r²SCANh gives AgZn2BO4 (I-42m) a unit cell volume of 165.0 Å³, a number of formula units Z of 2 and a volume per atom of 10.31 Å³.

r²SCAN gives trigonal LiMnS₃Ta (#156) a cell volume (Z = 1) of 101.9 Å³.